Computed values

hexagonal NaLa2(CO3)3F (space group P-6m2, hexagonal), p-type conduction; r²SCAN with spin–orbit coupling; highest power factor over relaxation time (300 K) 6.5 ×10¹⁰ W/(m K² s); highest power factor over relaxation time (600 K) 12 ×10¹⁰ W/(m K² s); highest power factor over relaxation time (900 K) 16 ×10¹⁰ W/(m K² s)
SiS2-type beryllium dibromide, n-type carriers; r²SCAN with spin–orbit coupling; highest power factor over relaxation time (300 K) 9.6 ×10¹⁰ W/(m K² s); highest power factor over relaxation time (600 K) 31 ×10¹⁰ W/(m K² s); highest power factor over relaxation time (900 K) 55 ×10¹⁰ W/(m K² s)
monoclinic Ag2HgSnTe2Se2 (space group C2, monoclinic), n-type carriers; HSE06 with spin–orbit coupling; highest power factor over relaxation time (300 K) 2.4 ×10¹⁰ W/(m K² s); highest power factor over relaxation time (600 K) 8.4 ×10¹⁰ W/(m K² s); highest power factor over relaxation time (900 K) 18 ×10¹⁰ W/(m K² s)
KNiIO6 (space group P312), electrons; HSE06 with spin–orbit coupling; highest power factor over relaxation time (300 K) 16 ×10¹⁰ W/(m K² s); highest power factor over relaxation time (600 K) 22 ×10¹⁰ W/(m K² s); highest power factor over relaxation time (900 K) 23 ×10¹⁰ W/(m K² s)
tetragonal Pd2OF2 (space group I4_1/amd, tetragonal), p-type conduction; r²SCAN with spin–orbit coupling (remark: The undoped crystal's own electrons and holes change the coefficient by 10 μV/K or more up to 10¹⁹ per cm³ at 900 K, and the second set's often at heavier doping and lower temperature too. Those values, of which some even have their sign reversed, hang on the gap, and on giving electrons and holes the same relaxation time. r2SCAN usually makes a gap too narrow. HSE06 gives these bands a gap of 2.87 eV; The holes are so heavy that they may hop rather than move in bands, which the calculation assumes); highest power factor over relaxation time (300 K) 20 ×10¹⁰ W/(m K² s); highest power factor over relaxation time (600 K) 25 ×10¹⁰ W/(m K² s); highest power factor over relaxation time (900 K) 23 ×10¹⁰ W/(m K² s)
Sr3Ga4O9 (space group P-1), electrons; HSE06 with spin–orbit coupling; highest power factor over relaxation time (300 K) 2.6 ×10¹⁰ W/(m K² s); highest power factor over relaxation time (600 K) 7.2 ×10¹⁰ W/(m K² s); highest power factor over relaxation time (900 K) 13 ×10¹⁰ W/(m K² s)
tetragonal AgIn5Se4S4 (space group P-42m, tetragonal), n-type carriers; HSE06 with spin–orbit coupling; highest power factor over relaxation time (300 K) 1.7 ×10¹⁰ W/(m K² s); highest power factor over relaxation time (600 K) 4.6 ×10¹⁰ W/(m K² s); highest power factor over relaxation time (900 K) 8.2 ×10¹⁰ W/(m K² s)
monoclinic Na2TiOS2 (space group P2_1/c, monoclinic), p-type conduction; r²SCAN with spin–orbit coupling; highest power factor over relaxation time (300 K) 8.6 ×10¹⁰ W/(m K² s); highest power factor over relaxation time (600 K) 12 ×10¹⁰ W/(m K² s); highest power factor over relaxation time (900 K) 13 ×10¹⁰ W/(m K² s)
defect chalcopyrite zinc selenogallate, n-type carriers; HSE06 with spin–orbit coupling; highest power factor over relaxation time (with a coefficient of at least 100 microvolt per K, 300 K) 1.7 ×10¹⁰ W/(m K² s); highest power factor over relaxation time (with a coefficient of at least 100 microvolt per K, 600 K) 4.5 ×10¹⁰ W/(m K² s); highest power factor over relaxation time (with a coefficient of at least 100 microvolt per K, 900 K) 12 ×10¹⁰ W/(m K² s)
cubic radium difluoride (space group Fm-3m, cubic), n-type carriers; r²SCAN with spin–orbit coupling; highest power factor over relaxation time (300 K) 2.8 ×10¹⁰ W/(m K² s); highest power factor over relaxation time (600 K) 7.7 ×10¹⁰ W/(m K² s); highest power factor over relaxation time (900 K) 14 ×10¹⁰ W/(m K² s)
tetragonal tungstia (space group P-42_1m, tetragonal), n-type carriers; HSE06 with spin–orbit coupling; highest power factor over relaxation time (300 K) 13 ×10¹⁰ W/(m K² s); highest power factor over relaxation time (600 K) 28 ×10¹⁰ W/(m K² s); highest power factor over relaxation time (900 K) 42 ×10¹⁰ W/(m K² s)
orthorhombic Hg2CdS3 (space group Cmc2_1, orthorhombic), p-type conduction; r²SCAN with spin–orbit coupling (remark: The undoped crystal's own electrons and holes change the coefficient by 10 μV/K or more up to 10¹⁸ per cm³ at 600 K and up to 10¹⁹ at 900 K, and the second set's often at heavier doping and lower temperature too. Those values, of which some even have their sign reversed, hang on the gap, and on giving electrons and holes the same relaxation time. r2SCAN usually makes a gap too narrow. HSE06 gives these bands a gap of 1.02 eV); highest power factor over relaxation time (with a coefficient of at least 100 microvolt per K, 300 K) 8.9 ×10¹⁰ W/(m K² s)
tetragonal Ag4ZrSe4 (space group I-42m, tetragonal), p-type conduction; HSE06 with spin–orbit coupling; highest power factor over relaxation time (300 K) 10 ×10¹⁰ W/(m K² s); highest power factor over relaxation time (600 K) 27 ×10¹⁰ W/(m K² s); highest power factor over relaxation time (900 K) 38 ×10¹⁰ W/(m K² s)
HgZnTe2 (space group I-42d), holes; HSE06 with spin–orbit coupling; highest power factor over relaxation time (300 K) 5.2 ×10¹⁰ W/(m K² s); highest power factor over relaxation time (600 K) 15 ×10¹⁰ W/(m K² s); highest power factor over relaxation time (900 K) 27 ×10¹⁰ W/(m K² s)
Sr3Al2O6 (space group I4/mmm), electrons; HSE06 with spin–orbit coupling; highest power factor over relaxation time (300 K) 5.2 ×10¹⁰ W/(m K² s); highest power factor over relaxation time (600 K) 15 ×10¹⁰ W/(m K² s); highest power factor over relaxation time (900 K) 27 ×10¹⁰ W/(m K² s)
hexagonal LaTeF (space group P6_3/mmc, hexagonal), n-type carriers; r²SCAN with spin–orbit coupling; highest power factor over relaxation time (with a coefficient of at least 100 microvolt per K, 600 K) 6.3 ×10¹⁰ W/(m K² s); highest power factor over relaxation time (with a coefficient of at least 100 microvolt per K, 900 K) 14 ×10¹⁰ W/(m K² s)